Computed values

According to DFT-r2SCAN, YCoSn (C2/m) has an electric field gradient Vzz at Y of -3.67 ×10²¹ V/m², an electric field gradient asymmetry η at the yttrium nucleus of 0.22, an electric field gradient Vzz at Co of 4.34 ×10²¹ V/m², an electric field gradient asymmetry η at the cobalt nucleus of 0.77, a Co quadrupolar coupling magnitude of 44.0 MHz and a highest pure quadrupole resonance frequency of cobalt of 8.84 MHz.
According to DFT-r2SCAN, NaTlIrF6 (P-31c) has an electric field gradient Vzz at Na of 0.65 ×10²¹ V/m², an electric field gradient asymmetry η at the sodium nucleus of 0.00, a Na quadrupolar coupling magnitude of 1.63 MHz, a highest pure quadrupole resonance frequency of sodium of 0.817 MHz and an electric field gradient asymmetry η at the thallium nucleus of 0.00.
At the DFT-r2SCAN level, Ag2Al2SeS3 (C2) shows an electric field gradient Vzz at Ag of 5.22 ×10²¹ V/m², an electric field gradient asymmetry η at the silver nucleus of 0.27, an electric field gradient Vzz at Al of 0.29 ×10²¹ V/m², an electric field gradient asymmetry η at the aluminum nucleus of 0.43, an Al quadrupolar coupling magnitude of 1.03 MHz and a highest pure quadrupole resonance frequency of aluminum of 0.299 MHz.
At the r²SCAN+rVV10 level, Y2SnS4 (C2/m) shows an electric field gradient Vzz at Y of 3.15 ×10²¹ V/m², an electric field gradient asymmetry η at the yttrium nucleus of 0.51, an electric field gradient Vzz at Sn of -4.74 ×10²¹ V/m² and an electric field gradient asymmetry η at the tin nucleus of 0.04.
At the DFT-r2SCAN level, Sc5Pd2Ga5 (Immm) shows an electric field gradient Vzz at Pd of 2.02 ×10²¹ V/m², an electric field gradient asymmetry η at the palladium nucleus of 0.79, a Pd quadrupolar coupling magnitude of 32.2 MHz and a highest pure quadrupole resonance frequency of palladium of 8.82 MHz.
At the DFT-r2SCAN level, La5Sn3 (P63/mcm) shows an electric field gradient Vzz at Sn of 8.42 ×10²¹ V/m² and an electric field gradient asymmetry η at the tin nucleus of 0.31.
At the r²SCAN+rVV10 level, KEuGeS4 (P21) shows an electric field gradient Vzz at K of 0.91 ×10²¹ V/m², an electric field gradient asymmetry η at the potassium nucleus of 0.32, a K quadrupolar coupling magnitude of 1.33 MHz, a highest pure quadrupole resonance frequency of potassium of 0.674 MHz, an electric field gradient Vzz at Ge of -2.68 ×10²¹ V/m² and an electric field gradient asymmetry η at the germanium nucleus of 0.59.
According to DFT-r2SCAN, SrCa2Rh (Pnma) has an electric field gradient Vzz at Sr of -4.59 ×10²¹ V/m², an electric field gradient asymmetry η at the strontium nucleus of 0.98, a Sr quadrupolar coupling magnitude of 33.8 MHz, a highest pure quadrupole resonance frequency of strontium of 5.17 MHz, an electric field gradient Vzz at Ca of 2.70 ×10²¹ V/m² and an electric field gradient asymmetry η at the calcium nucleus of 0.32.
According to DFT-r2SCAN, Rb2Tl2CdF6 (C2/m) has an electric field gradient Vzz at Rb of -4.52 ×10²¹ V/m², an electric field gradient asymmetry η at the rubidium nucleus of 0.77, a Rb quadrupolar coupling magnitude of 14.6 MHz, a highest pure quadrupole resonance frequency of rubidium of 7.99 MHz, an electric field gradient Vzz at Tl of 9.70 ×10²¹ V/m² and an electric field gradient asymmetry η at the thallium nucleus of 0.58.
At the DFT-r2SCAN level, BaAu9Bi2 (R-3m) shows an electric field gradient Vzz at Ba of 5.09 ×10²¹ V/m², an electric field gradient asymmetry η at the barium nucleus of 0.00, a Ba quadrupolar coupling magnitude of 29.0 MHz, a highest pure quadrupole resonance frequency of barium of 14.5 MHz, an electric field gradient Vzz at Bi of -17.5 ×10²¹ V/m² and an electric field gradient asymmetry η at the bismuth nucleus of 0.00.
At the DFT-r2SCAN level, NaAc2NbO6 (P21/c) shows an electric field gradient Vzz at Na of -0.30 ×10²¹ V/m², an electric field gradient asymmetry η at the sodium nucleus of 0.71, a Na quadrupolar coupling magnitude of 0.753 MHz, a highest pure quadrupole resonance frequency of sodium of 0.407 MHz, an electric field gradient Vzz at Ac of -24.5 ×10²¹ V/m² and an electric field gradient asymmetry η at the actinium nucleus of 0.14.
According to r²SCAN+rVV10, LiTl2AgTe2 (Ibam) has an electric field gradient Vzz at Ag of -1.12 ×10²¹ V/m², an electric field gradient asymmetry η at the silver nucleus of 0.50, an electric field gradient Vzz at Te of 12.9 ×10²¹ V/m² and an electric field gradient asymmetry η at the tellurium nucleus of 0.85.
At the DFT-r2SCAN level, Lu2Co3Ga9 (Cmcm) shows an electric field gradient Vzz at Lu of 0.66 ×10²¹ V/m², an electric field gradient asymmetry η at the lutetium nucleus of 0.09, a Lu quadrupolar coupling magnitude of 55.6 MHz and a highest pure quadrupole resonance frequency of lutetium of 11.9 MHz.
According to DFT-r2SCAN, ErCuPb (P63mc) has an electric field gradient Vzz at Cu of -0.31 ×10²¹ V/m², an electric field gradient asymmetry η at the copper nucleus of 0.00, a Cu quadrupolar coupling magnitude of 1.64 MHz, a highest pure quadrupole resonance frequency of copper of 0.819 MHz, an electric field gradient Vzz at Pb of 14.7 ×10²¹ V/m² and an electric field gradient asymmetry η at the lead nucleus of 0.00.
According to r²SCAN+rVV10, SnHF3 (P21/c) has an electric field gradient Vzz at Sn of -23.0 ×10²¹ V/m², an electric field gradient asymmetry η at the tin nucleus of 0.02, an electric field gradient Vzz at H of 2.60 ×10²¹ V/m², an electric field gradient asymmetry η at the hydrogen nucleus of 0.02, a H quadrupolar coupling magnitude of 0.180 MHz and a highest pure quadrupole resonance frequency of hydrogen of 0.136 MHz.
According to DFT-r2SCAN, Co8N (Fm-3m) has an electric field gradient Vzz at N of 0.00 ×10²¹ V/m².